Simulation summary

IrRhPt10 (I4/mmm, #139)
functional: hybrid DFT (HSE06)
unit cell volume: 357.6 Å³
number of atoms in the cell: 24
volume per atom: 14.90 Å³

Te2Se (Cmcm, #63)
functional: r2SCAN+D3(BJ)
unit cell volume: 375.8 Å³
number of atoms in the cell: 12

Mn3Co4 (I4/mmm)
functional: MEAM (force field)
unit cell volume (Z = 2): 158.5 Å³

HfNbPtS6 (P3m1, #156)
functional: vdW-DF3-opt2
unit cell volume (9 atoms): 179.2 Å³

Be3ZnSe4 (Amm2, #38)
functional: hybrid DFT (HSE06)
unit cell volume (Z = 2): 296.6 Å³
volume per atom: 18.54 Å³

Au2HgSiS4 (I-42m, #121)
functional: MS1
unit cell volume: 351.0 Å³
number of atoms in the cell: 16

Sc2N (P63mc)
functional: HSE12
unit cell volume: 95.40 Å³
number of formula units Z: 2

Lu3Ru2Al (P4/mmm)
functional: PET-OMAD-S (machine-learned potential)
unit cell volume (Z = 1): 113.9 Å³
volume per atom: 18.98 Å³

In5GaP2Sb4 (Cm, #8)
functional: DFT (PBE)
unit cell volume (Z = 2): 765.9 Å³

Al3Si9O3N13 (Pm, #6)
functional: DFT (r2SCAN)
unit cell volume (Z = 1): 298.8 Å³

Ca3AlN3 (P63/m, #176)
functional: DFT (r2SCAN)
unit cell volume: 223.9 Å³
number of formula units Z: 2

BaSrCd4Sb4 (P2/m, #10)
functional: DFT (r2SCAN)
unit cell volume (10 atoms): 318.0 Å³
volume per atom: 31.80 Å³